Computed values

| Compound | Symmetry | Theory | Result |
|---|---|---|---|
| Nb2Te4O13 | P-1 | r2SCAN shifted to the HSE06 gap | refractive index at 589 nm (at 58° from b) 2.13; refractive index at 589 nm (at 32° from c) 2.25; refractive index at 589 nm (at 16° from a) 2.32 |
| ULa6S12 | R-3 | r2SCAN+rVV10 shifted to the HSE06 gap | refractive index at 589 nm (across c) 2.72; refractive index at 589 nm (along c) 2.64 |
| Ac2CeRb3Se6 | C2/m | r2SCAN+rVV10 shifted to the HSE06 gap | refractive index at 589 nm (perpendicular to the ab plane) 1.99; refractive index at 589 nm (along b) 2.08; refractive index at 589 nm (along a) 2.08 |
| K3Li2PbF9 | P-3m1 | r2SCAN shifted to the HSE06 gap | refractive index at 589 nm (across c) 1.48; refractive index at 589 nm (along c) 1.51 |
| Rb2SbClF6 | C2/m | r2SCAN shifted to the HSE06 gap | refractive index at 589 nm (along b) 1.43; refractive index at 589 nm (at 18° from a) 1.45; refractive index at 589 nm (at 40° from c) 1.45 |
| InY3Te6 | Cmc21 | r2SCAN+rVV10 shifted to the HSE06 gap | refractive index at 589 nm (along a) 3.53; refractive index at 589 nm (along b) 3.40; refractive index at 589 nm (along c) 3.69 |
| LiSO3Br | C2/m | r2SCAN+rVV10 shifted to the HSE06 gap | refractive index at 589 nm (nearly perpendicular to the bc plane) 1.59; refractive index at 589 nm (along b) 1.61; refractive index at 589 nm (at 4° from c) 1.83 |
| WMnCa2O6 | R3 | r2SCAN+U shifted to the HSE06 gap | refractive index at 589 nm (across c) 2.22; refractive index at 589 nm (along c) 2.19 |
| GaBi3O6 | Cmc21 | r2SCAN shifted to the HSE06 gap | refractive index at 589 nm (along a) 2.44; refractive index at 589 nm (along b) 2.39; refractive index at 589 nm (along c) 2.42 |
| Ta2SrNa2O7 | I4/mmm | r2SCAN shifted to the HSE06 gap | refractive index at 589 nm (across c) 1.95; refractive index at 589 nm (along c) 2.00 |
| NaLiPb2Cl6 | R3 | r2SCAN shifted to the HSE06 gap+SOC | refractive index at 589 nm (across c) 2.04; refractive index at 589 nm (along c) 2.00 |
| PuBiRb2Te4 | P2/m | r2SCAN+rVV10 shifted to the HSE06 gap | refractive index at 589 nm (nearly perpendicular to the ab plane) 2.73; refractive index at 589 nm (at 3° from a) 3.11; refractive index at 589 nm (along b) 3.40 |
| Bi2RbCl7 | Cmmm | r2SCAN shifted to the HSE06 gap+SOC | refractive index at 589 nm (along a) 2.33; refractive index at 589 nm (along b) 2.51; refractive index at 589 nm (along c) 2.91 |
| RhCdSr3O6 | R-3c | r2SCAN shifted to the HSE06 gap | refractive index at 589 nm (across c) 1.11; refractive index at 589 nm (along c) 0.50 |
| TmTbTl2S4 | P2/m | r2SCAN+rVV10 shifted to the HSE06 gap | refractive index at 589 nm (along b) 2.72; refractive index at 589 nm (along a) 2.73; refractive index at 589 nm (perpendicular to the ab plane) 2.83 |
| YAsOSe2 | P4/nmm | r2SCAN+rVV10 shifted to the HSE06 gap | refractive index at 589 nm (across c) 1.52; refractive index at 589 nm (along c) 2.93 |